r²SCAN run on MoRh2Co (100) surface (space group I4/mmm), 3.8 Å film finished: net magnetization = 0.48 μ_B/atom
PBEsol run on Be2Co4Al2O11 (space group C2/c) finished: net magnetization = 0.00 μ_B/atom
r2SCAN+rVV10 run on Tl3NpS3 (space group P21/m) finished: net magnetization = 0.00 μ_B/atom
r2SCAN+rVV10 run on ZrSn2O4 (space group C2/m) finished: net magnetization = 0.00 μ_B/atom
r²SCAN run on CsBaPtAu2 (space group Cmcm) finished: net magnetization = 0.00 μ_B/atom
r²SCAN run on Sr2ZnSiS5 (space group Cc) finished: net magnetization = 0.00 μ_B/atom
r²SCAN run on Ti4Cr2In3C3 (space group C2/c) finished: net magnetization = 0.00 μ_B/atom
r2SCAN+U run on RbV(SO4)2 (space group R-3) finished: net magnetization = 0.17 μ_B/atom
r²SCAN run on Fr4CuSi2O7 (space group P-1) finished: net magnetization = 0.00 μ_B/atom
PBEsol run on Rh4CoSi2 (space group R-3m) finished: net magnetization = 0.33 μ_B/atom
HSE06 run on LaMnSb2 (space group P4/nmm), on the lattice of YMnSb2 finished: net magnetization = 0.02 μ_B/atom
r2SCAN+rVV10 run on LaSnTaO6 (space group Pc) finished: net magnetization = 0.00 μ_B/atom
r²SCAN run on SrV2O4 (space group P21/c) finished: net magnetization = 0.00 μ_B/atom
r2SCAN+rVV10 run on Na3Np2SbTe6 (space group C2/m) finished: net magnetization = 0.00 μ_B/atom
r2SCAN+U+rVV10 run on (NH4)2VO(P2O7) (space group P4bm) finished: net magnetization = 0.00 μ_B/atom
r2SCAN+rVV10 run on BaAu3Sn4 (space group P4/mmm) finished: net magnetization = 0.00 μ_B/atom
r2SCAN+U run on NaAgFeCl4 (space group I212121) finished: net magnetization = 0.00 μ_B/atom
r²SCAN run on TaNi2Pt6 (space group C2/m) finished: net magnetization = 0.00 μ_B/atom
r²SCAN run on aluminum nitride (AlN) (space group F-43m) finished: net magnetization = 0.00 μ_B/atom
PBEsol run on half-Heusler DyPtSb finished: net magnetization = 1.63 μ_B/atom
r²SCAN run on AgMnInTe3 (space group Cm) finished: net magnetization = 0.00 μ_B/atom
HSE06 run on VWTaO6 (space group P42nm) (remark: not the ground state) finished: net magnetization = 0.22 μ_B/atom
r2SCAN+D4 run on As8Te3 (space group R-3m) finished: net magnetization = 0.00 μ_B/atom
r²SCAN run on ScPuS3 (space group Pnma) finished: net magnetization = 1.00 μ_B/atom